DFT results

LaMg2NbN4 (Pmn2_1), La vacancy by r2SCAN with HSE06 band edges (remark: further charges may be stable) -> emission linewidth at room temperature for electron capture by the -2 charge state 0.45 eV
ordered Sn0.75Si0.25 (I-42d) by HSE12+SOC -> computed band gap E_g 0.0 eV
C12H20N2OSi (P2_1) by r2SCAN+rVV10 -> cell volume per atom 8 Å³/atom
K3NaCr2Cl9 (P-3m1) by r2SCAN+U+rVV10 -> Weiss temperature 217 K
Mg3Ni2Ga9 (Immm) by DFT-r2SCAN -> ε′(633 nm) -7.3, Im(ε) at 633 nm 34
ScTiP (P4/nmm) by DFT-r2SCAN -> B_0 126 GPa
C2H8N8O6 (P-1) by r2SCAN+rVV10 -> m* of holes at 14° from the normal to (100) 1.1 m_0, hole mass m_h at 14° off the b-axis 2.6 m_0
HfMoSi (Pnma) by WC -> average DOS within approximately ±0.4 eV of the Fermi level 0.456 states/eV per atom